r²SCAN+rVV10 gives amorphous Si67N33 at 2.723 g/cm³ (remark: a learned potential made the glass) a pressure of 1.3 GPa.